First-principles data

PET-OMat-S (machine-learned potential) run on Mg2ZnSe2Te (space group I-4m2) finished: B_0 = 44 GPa
r²SCAN run on YBi7Mo4O24(13-1) surface (space group P1) finished: γ_surf = 0.5 J m⁻²